formula, symmetry, method, remark, net moment per formula unit [μB]
Rb2CrI6, Fm-3m, r2SCAN+U+rVV10, -, 0.00
Nb2MoO6, No. 162, r2SCAN+rVV10, -, 0.00
FeMoO4·H2O, No. 15, r2SCAN+U, -, 0.00
BiTl2FeO6, No. 146, PBEsol+SOC, not the ground state, 4.98
Hf4CuSi4, No. 12, PBE, -, 0.00
C4H8CuN2O4, No. 14, PBEsol+D3(BJ), -, 1.00
TbTa2SbO8, No. 5, r²SCAN, 4f moments left out, 0.00
VBrF2, No. 141, r2SCAN+U, -, 2.0